First-principles data

formula; symmetry; functional; result
Sb10Te3; R-3m; r2SCAN+D3(BJ); "unit-cell volume (hexagonal axes) 1218 Å³; number of formula units Z 3"
TlCl; P63/mmc; r2SCAN+rVV10; unit-cell volume (4 atoms) 126.7 Å³
Ba-Pt-Sn compound Ba3PtSn; Pnma; r²SCAN; unit-cell volume (20 atoms) 841.0 Å³
Y5Si3; P63/mcm; PBE0; "unit-cell volume 392.8 Å³; number of atoms in the cell 16"
LaCu2Si; R-3m; HISS; unit-cell volume (hexagonal axes, 12 atoms) 224.7 Å³
lithium iridium phosphide (LiIrP2); P63/mmc; r²SCAN; unit-cell volume (Z = 2) 110.4 Å³
magnesium zinc oxide (MgZnO2); Pm; rigid-ion Morse (force field); "unit-cell volume 189.5 Å³; number of formula units Z 4"
dysprosium gallium garnet (DyGG); -; HSE06; "unit-cell volume (160 atoms) 1848 Å³; volume per atom 11.55 Å³"
Mn-In compound MnIn12; Im-3; PBEsol; "unit-cell volume 625.1 Å³; number of formula units Z 2"
S2Te2VW; P3m1; PBE+D3(BJ); "unit-cell volume 122.5 Å³; number of atoms in the cell 6; volume per atom 20.42 Å³"
Mn-Fe compound MnFe3; P4/mmm; PBEsol; "unit-cell volume (Z = 1) 43.03 Å³; volume per atom 10.76 Å³"
indium gallium aluminum nitride (InGaAl2N4); Amm2; LDA; "unit-cell volume 184.3 Å³; number of atoms in the cell 16"
Ba-Mg-In compound BaMgIn3; I-4m2; PBEsol; "unit-cell volume 285.3 Å³; number of formula units Z 2"
Mg2AlSi2; Immm; PBEsol; unit-cell volume (Z = 2) 179.0 Å³
body-centered cubic elemental sodium; -; PBEsol+SOC; unit-cell volume (2 atoms) 71.69 Å³
CuAu-ordered AsGa2P; -; GFN1-xTB (tight binding); "unit-cell volume 92.71 Å³; number of atoms in the cell 4; volume per atom 23.18 Å³"
titanium tantalum carbide (TiTa2C2); Immm; r2SCAN+SOC; "unit-cell volume (Z = 2) 127.0 Å³; volume per atom 12.70 Å³"
vysotskite (palladium monosulfide); P42/m; AM05; "unit-cell volume (Z = 8) 269.6 Å³; volume per atom 16.85 Å³"
Cu-Al compound CuAl; R-3m; EAM (force field); "unit-cell volume (hexagonal axes) 77.90 Å³; number of atoms in the cell 6; volume per atom 12.98 Å³"
CdHgSe2; P3m1; PBEsol; "unit-cell volume 114.6 Å³; number of atoms in the cell 4"
ReSeTe3W; Pm; optB88-vdW; "unit-cell volume 308.9 Å³; number of formula units Z 2"
ilmenite FeTiO3; R-3; BEEF-vdW; unit-cell volume (hexagonal axes, 30 atoms) 321.6 Å³
KNaTa2O6; Fm-3m; r²SCAN; unit-cell volume (40 atoms) 499.6 Å³
ilmenite-type zinc metatitanate; R-3; BLYP; "unit-cell volume (hexagonal axes) 330.5 Å³; number of atoms in the cell 30"
FeCo2Ni; P4/mmm; PBEsol; unit-cell volume (4 atoms) 42.25 Å³
Pd-Li-Al compound Pd3Li3Al2; Pmm2; PET-OMat-S (machine-learned potential); "unit-cell volume 115.0 Å³; number of formula units Z 1; volume per atom 14.38 Å³"
Sb2N2S3F12; C2; r²SCAN; unit-cell volume (38 atoms) 598.1 Å³
MgAl2TiN4; Pc; r²SCAN; "unit-cell volume 181.3 Å³; number of atoms in the cell 16; volume per atom 11.33 Å³"
mercury zinc selenide (HgZnSe2); Cm; PBEsol; unit-cell volume (8 atoms) 204.6 Å³
calcium lead tin oxide (CaPbSn2O6); P4/mmm; PBEsol; "unit-cell volume 132.5 Å³; number of formula units Z 1; volume per atom 13.25 Å³"
Hg2SeTe; I-42d; PBEsol; "unit-cell volume 507.2 Å³; number of formula units Z 4; volume per atom 31.70 Å³"
Mg-Zn-In-Ga compound Mg6ZnInGa; P-62c; SevenNet-0 (machine-learned potential); "unit-cell volume 380.5 Å³; number of formula units Z 2"